1. InAs (110)–Re interface: r2SCAN interfacial energy σ 1.40 J m⁻²
2. AuCrO₂ (space group R3̄m, #166): r2SCAN+U heat of formation -1.58 eV atom⁻¹
3. LaGa₂Al (space group Cmcm, #63): r2SCAN occupation n_4p per Ga atom 2.0, Ga 4p-band center vs. E_F (occupied states) -2.90 eV, occupation n_3p per Al atom 1.9, Al 3p-band center vs. E_F (occupied states) -3.26 eV
4. SrAc₃Fe₄O₁₂ (space group Amm2, #38): r2SCAN+U average net Bader charge per Sr atom 1.63 e, average net Bader charge per Fe atom 1.91 e, average net Bader charge per Ac atom 2.29 e, average net Bader charge per O atom -1.34 e
5. AuGaSSe (space group R3m, #160): r2SCAN+D3(BJ) lowest q = 0 optical phonon frequency ν_opt (minus sign if imaginary) 19.43 cm⁻¹
6. ZrTiSnC (space group P3̄m1, #164): r2SCAN occupation n_4d per Zr atom 3.0, Zr 4d-band center vs. E_F (occupied states) -2.77 eV, occupation n_3d per Ti atom 2.8, Ti 3d-band center vs. E_F (occupied states) -2.44 eV, occupation n_5s per Sn atom 1.5, Sn 5s-band center vs. E_F (occupied states) -7.64 eV
7. Hf₂Te₃ (space group P2₁/m, #11): r2SCAN+rVV10 plasma energy 1.00 eV, square root of the mean-square Fermi velocity 2.46 ×10⁵ m/s, resistivity–mean free path product (ρλ) 136 ×10⁻¹⁶ Ω m², minimum plasma energy ħω_p 0.65 eV, ħω_p (max) 1.17 eV, resistivity × MFP along the best axis 98.1 ×10⁻¹⁶ Ω m²
8. Ca₃As₂P (space group P6̄2m, #189), CB electrons: r2SCAN + SOC (remark: The undoped crystal's own electrons and holes change the coefficient by 10 μV/K or more up to 10¹⁹ per cm³ at 300 K, up to 10¹⁹ at 600 K and up to 10²⁰ at 900 K, and the second set's often at heavier doping and lower temperature too. Those values hang on the gap, and on giving electrons and holes the same relaxation time. r2SCAN usually makes a gap too narrow. HSE06 gives these bands a gap of 0.37 eV) (S²σ/τ)_max at T = 300 K subject to abs(S) ≥ 100 μV/K 20 ×10¹⁰ W/(m K² s)